Computed values

monoclinic BaAlNbO5 (space group #15), negative charge carriers (e⁻) by r2SCAN + SOC => Seebeck coefficient (1e+18 cm⁻³ doping, 600 K) -780 μV K⁻¹, Seebeck coefficient (1e+19 cm⁻³ doping, 600 K) -582 μV K⁻¹, Seebeck coefficient (1e+20 cm⁻³ doping, 600 K) -384 μV K⁻¹, Seebeck coefficient (1e+21 cm⁻³ doping, 600 K) -187 μV K⁻¹